DFT results

formula & symmetry & system & method & remark & result \\
\hline
FeAl4 & C2/c, #15 & - & r2SCAN & - & formation enthalpy -0.08 eV/atom \\
SrRuO4 & I41/amd, #141 & - & r2SCAN & - & root-mean-square displacement of strontium perpendicular to the c axis at 298 K 0.112 Å; root-mean-square displacement of ruthenium perpendicular to the c axis at 298 K 0.108 Å; root-mean-square displacement of oxygen perpendicular to the c axis at 298 K 0.150 Å \\
La3ZrSb5 & P63/mcm, #193 & - & r²SCAN+rVV10 & - & C11 118 GPa; C12 46.1 GPa; C13 37.0 GPa; C33 121 GPa; C44 35.5 GPa \\
GaHfF5 & C2/c, #15 & - & r2SCAN & - & energy above the convex hull 158 meV per atom; atomisation energy per atom 5.25 eV/atom; mass per unit volume 4.68 g/cc; formation energy with SOC -3.303 eV/atom \\
Au10CoNi & I4/mmm, #139 & - & PET-OMat-S (machine-learned potential) & not the ground state & lowest q = 0 optical phonon frequency ν_opt (minus sign if imaginary) 36.16 cm^-1 \\
3R-LaCuO2 & - & lanthanum vacancy, in the growth environment that most promotes this defect & r²SCAN with HSE06 band edges & - & E_form (EF at midgap) 2.43 eV \\
HfZrO4 (hafnium zirconate) & Pc, #7 & complex of a lanthanum-on-zirconium substitution and an yttrium-on-zirconium substitution, alloy in an ordered configuration & r2SCAN & the host may rearrange around La_Zr–Y_Zr(+1); the host may rearrange around La_Zr(+1) & complex binding energy for La_Zr (q = +1) + Y_Zr (q = 0) -> (La_Zr-Y_Zr) (q = +1) (positive means attraction) 0.32 eV \\
CdxV1−xS (x = 0.75) & P63mc, #186 & randomly mixed alloy & r²SCAN+rVV10 & - & ΔH_mix 38.5 meV per atom; enthalpic interaction parameter 0.411 eV per shared site; net spin magnetic moment per atom 0.37 μB/atom; mass per unit volume 4.47 g/cc; relative volume deviation from Vegard's law 0.9 % \\
BiCu3Se4 & I-42m, #121 & - & r2SCAN & - & free-carrier plasma frequency 2.6 eV; rms Fermi velocity √⟨v_F²⟩ 0.34 ×10⁶ m/s; sum of the spin-up and spin-down DOS at the Fermi energy 0.54 per eV per atom; dimensionless electron–phonon coupling (EPC) strength λ 0.40; transport electron-phonon coupling constant 0.40; phonon energy at which the cumulative transport electron-phonon coupling reaches half its total 7.8 meV \\
Rb2CuScBr6 & Fm-3m, #225 & - & r²SCAN+rVV10 & - & electron effective mass 4.90 m₀ \\
MoO3 (molybdic anhydride) & P21/m, #11 & - & HSE06 & - & computed 1L band gap 3.15 eV \\
MoCr3Al2C2 & P3m1, #156 & -0.5% isotropic strain within the (10-10) plane & HSE06 & - & computed band gap Eg 0.00 eV \\